Simulation summary

Q: What does r²SCAN with HSE06 band edges give for a lithium atom occupying a zinc lattice site (LiZn) in kesterite CZTSe [I-4, No. 82] (at the allowed chemical potentials that minimize its formation energy)?
A: The E_form at the VBM (q = 0) is 0.67 eV and the E_form at the VBM (q = -1) is 0.69 eV.

Q: What does r²SCAN with HSE06 band edges give for Si on Li's site in Rb2Li2SiO4 [P-1] (site 2i at 0.43 0.19 0.44, in the growth that favours it most) (remark: further charges may be stable)?
A: The E_form at the VBM (q = +3) is -5.78 eV, the E_form at the VBM (q = +2) is -3.13 eV and the E_form at the VBM (q = +1) is -0.82 eV.

Task: estimate the r²SCAN with HSE06 band edges result for As vacancy in CaGa2As2 [R-3m] (in the growth that favours it most).
Answer: E_form at the VBM (q = -3) 2.19 eV

Q: What does r²SCAN with HSE06 band edges give for interstitial N in Zr3N4 [Pnma] (in equilibrium with the phases into which the crystal would decompose) (remark: further charges may be stable)?
A: The E_form at the VBM (q = -3) is 8.28 eV.

Q: What does r²SCAN with HSE06 band edges give for a molybdenum vacancy defect (VMo) in triclinic silver dimolybdate (2i, frac. coords. 0.33 0.32 0.75, atomic μ fixed by the host's decomposition phases) (remark: further charges may be stable)?
A: The E_form at the VBM (q = -6) is 16.61 eV.

Q: What does r²SCAN with HSE06 band edges give for a native samarium interstitial (Sm_{i}) in RbSmO2 [R-3m, No. 166] (at the allowed chemical potentials that minimize its formation energy) (remark: further charges may be stable)?
A: The E_form at the VBM (q = +3) is -3.87 eV, the E_form at the VBM (q = +2) is 0.06 eV and the E_form at the VBM (q = +1) is 4.31 eV.

Q: What does r²SCAN with HSE06 band edges give for a silicon atom occupying an antimony lattice site (SiSb) in CsSb(PO4)2 [P-3, No. 147] (at the allowed chemical potentials that minimize its formation energy) (remark: further charges may be stable)?
A: The E_form at the VBM (q = 0) is 1.18 eV and the E_form at the VBM (q = -1) is 3.45 eV.

Task: estimate the r²SCAN with HSE06 band edges result for a titanium vacancy defect (VTi) in BaTi5O11 (barium pentatitanate) [P2_1/c, No. 14] (4e position (0.49, 0.17, 0.07), grown under conditions most conducive to this defect).
Answer: E_form at the VBM (q = +2) 3.42 eV, E_form at the VBM (q = +1) 4.47 eV, E_form at the VBM (q = 0) 5.43 eV, E_form at the VBM (q = -1) 6.88 eV, E_form at the VBM (q = -3) 10.46 eV and E_form at the VBM (q = -4) 11.90 eV

Q: What does r²SCAN+rVV10 with HSE06 band edges give for F on S's site in Cd4Te3S [Pmn21] (in the growth that favours it most)?
A: The E_form at the VBM (q = +1) is 0.08 eV, the E_form at the VBM (q = 0) is 1.50 eV and the E_form at the VBM (q = -1) is 2.52 eV.

Q: What does r²SCAN+rVV10 with HSE06 band edges give for an indium vacancy defect (VIn) in CdIn4P4Se [R3m, No. 160] (Wyck. 3a, frac. coords. 0 0 0.59, most defect-favoring growth limit)?
A: The E_form at the VBM (q = -2) is 4.25 eV and the E_form at the VBM (q = -3) is 5.22 eV.

Task: estimate the r²SCAN+rVV10 with HSE06 band edges result for a selenium vacancy defect (VSe) in GeAsSe [C2/m, No. 12] (at the allowed chemical potentials that minimize its formation energy).
Answer: E_form at the VBM (q = 0) 1.04 eV, E_form at the VBM (q = -1) 2.02 eV and E_form at the VBM (q = -2) 3.27 eV

Task: estimate the r²SCAN+rVV10 with HSE06 band edges result for a germanium atom occupying an arsenic lattice site (GeAs) in Rb2Mg5As4 [Cmcm, No. 63] (Wyckoff site 8f, x = 0, y = 0.27, z = 0.1, optimal growth conditions for forming this defect).
Answer: E_form at the VBM (q = +1) 0.82 eV, E_form at the VBM (q = 0) 1.13 eV and E_form at the VBM (q = -1) 1.97 eV